Na₈ZrP₄ in Fd-3m / HSE06 / calculated least direct gap 2.12 eV / calculated band gap with spin-orbit coupling 2.11 eV
BaUI₆ in Cc / HSE06 / calculated least direct gap 2.50 eV